Computed values

Calculations on Mn$_{2}$FeTa$_{6}$O$_{18}$ [C2/m] with r²SCAN+U yield a unit-cell volume of 1270 Å³ and a number of atoms in the cell of 108.